PBEsol+SOC predicts that Ba2IrZnO6 (space group Fm-3m) (remark: doubtful; other calculations of this phase find no net moment) has a total spin moment of 1.53 μB/formula unit.

DFT-PBE gives C15 TaV2 (space group Fd-3m) a total spin moment of 0.00 μB per formula unit.

r²SCAN+rVV10 gives Ba2H2BrF (space group P3m1) a magnetic moment per formula unit of 0.00 μB.

DFT-HSE06 gives CuPt-ordered InGaP2 a total spin moment of 0.00 μB/formula unit.

r²SCAN+rVV10 predicts that 6H-PbI2 has a magnetic moment of 0.00 μB per formula unit.

DFT-r2SCAN gives HfPtSi (space group Pnma) a magnetic moment of 0.00 μB/formula unit.

SCAN gives AgTlVF6 (space group F-43m) (remark: another spin order may be lower) a total magnetic moment of 1.00 μB/formula unit.

r²SCAN+rVV10 gives TiCoCuNi (space group P4mm) (remark: another spin order may be lower) a net magnetic moment per f.u. of 0.55 μ_B.

DFT-r2SCAN gives Sr2ZrIrO6 (space group C2/m) (remark: another spin order may be lower) a magnetic moment per formula unit of 1.0 μB.

r²SCAN+rVV10 predicts that BaLaAgBr6 (space group P-6) has a net magnetic moment of 0.00 μB/formula unit.

WC predicts that 2H-BaCoO3 (space group P6_3/mmc) has a magnetic moment of 1.0 μB per formula unit.

DFT (LDA) predicts that Ti2Ag (space group P2/m) (remark: doubtful) has a magnetic moment per formula unit of 0.01 μB.